First-principles data

ilmenite iron(II) titanate (space group R-3, rhombohedral)
functional: Meep, on r²SCAN with the gap of HSE06
polarization extinction ratio (PER) of the wire grid at 193 nm: 30.8 dB
transmittance of the wire-grid polariser at a wavelength of 193 nm: 29 %

Y2Rh2O7 (space group Fd-3m, cubic), gap: HSE06, wavelength: 193, period: 100, width: 30, height: 150
functional: Meep, on r²SCAN
polarization extinction ratio (PER) of the wire grid at 193 nm: 19.4 dB
transmittance of the wire-grid polariser at a wavelength of 193 nm: 28 %

anti-Ruddlesden–Popper Ca4Bi2O
functional: Meep, on r²SCAN+rVV10 with the gap of HSE06
polarization extinction ratio (PER) of the wire grid at 193 nm: 14.7 dB
transmittance of the wire-grid polariser at a wavelength of 193 nm: 27 %